With DFT-r2SCAN, we obtain for rhombohedral ordered Mg0.75Zn0.25O (R-3m) a rms displacement along one axis at 0 K (Mg) of 0.047 Å, a rms displacement along one axis at 0 K (Zn) of 0.040 Å and a rms displacement along one axis at 0 K (O) of 0.052 Å.
Calculations on the (100) facet of monoclinic GaZnAg3Mg (P21/m) (7.4 Å slab) with DFT-r2SCAN yield a calculated band gap of 0.00 eV.
Calculations on orthorhombic BaAs3F15 (P212121) with DFT-HSE06 yield a calculated band gap of 7.09 eV.
With DFT-r2SCAN, we obtain for GdY7O12 (I212121) a highest phonon frequency of 608 cm-1, a highest longitudinal phonon frequency at gamma of 605 cm-1, a mean phonon frequency of 316 cm-1, a Debye temperature of the mean phonon frequency of 607 K, a widest phonon gap of 32 cm-1 and a zero point energy of 58.8 meV/atom.
With HSE06 + spin-orbit coupling, we obtain for electrons as charge carriers in monoclinic CsAs3O8 (C2/c) a Seebeck coefficient at 300 K (doping 1e+18 per cm³) of -401 μV/K, a Seebeck coefficient at 300 K (doping 1e+19 per cm³) of -211 μV/K and a Seebeck coefficient at 300 K (doping 1e+20 per cm³) of -67 μV/K.
With DFT-r2SCAN, we obtain for monoclinic Ca3Sr2Ba6 (C2/m) a volume of 59.1 Å³/atom.
With r2SCAN+U shifted to the HSE06 gap, we obtain for tetragonal RuSnMnO6 (P42nm) a calculated onset above band gap of 0.12 eV, an onset of direct absorption at 10 per μm of 2.08 eV, a direct absorption at 589 nm of 14 per μm and an efficiency of an ideal solar cell 0.5 μm thick by direct absorption of 27.8 %.
With r2SCAN+U shifted to the HSE06 gap, we obtain for Ca2Mn(PO4)2·2H2O (P-1) an onset of direct absorption at 1 per μm of 6.34 eV, a calculated onset above band gap of 0.53 eV, an onset of direct absorption at 10 per μm of 7.93 eV, a direct absorption at 589 nm of 0.00 per μm and an efficiency of an ideal solar cell 0.5 μm thick by direct absorption of 0.0 %.
Calculations on tetragonal Ag2Pd9Mn (P4/mmm) with DFT-r2SCAN yield a states at the Fermi level of 0.85 per eV per atom.
Calculations on monoclinic Mo3S4Se2 (Cm) with HSE12 yield a calculated band gap of 1.70 eV.
Calculations on V3FeN (Cmcm) with DFT-r2SCAN yield a plasma frequency of 2.22 eV, a rms Fermi velocity of 1.69 ×10⁵ m/s, a resistivity times mean free path of 18.3 ×10⁻¹⁶ Ω m², a lowest plasma frequency of 2.09 eV, a highest plasma frequency of 2.29 eV and a resistivity times mean free path along best axis of 16.9 ×10⁻¹⁶ Ω m².
With r2SCAN+rVV10, we obtain for cubic Th6NiCl15 (Im-3m) a states at Fermi level with spin-orbit coupling of 0.22 per eV per atom.
Calculations on rhombohedral Bi2PtSe (R-3m) with r2SCAN+rVV10 yield a shear modulus of 22.6 GPa, a Young's modulus of 62.3 GPa, a Poisson ratio of 0.38, a density of 11.5 g/cm³, a hydrostatic bulk modulus of 83.1 GPa and a universal anisotropy index of 3.3.
With DFT-HSE06, we obtain for the (110) facet of orthorhombic MgSrBaAs2 (Cmc21) (13.1 Å slab) a surface energy of 0.87 J/m2.
With DFT-r2SCAN, we obtain for monoclinic UCoLiS3 (P21/m) a net moment of 0.00 μB/atom.
With r2SCAN+rVV10, we obtain for monoclinic MgCs2Br4 (P21/m) an energy above hull of 30 meV/atom, a cohesive energy of 3.25 eV/atom and a density of 3.78 g/cm³.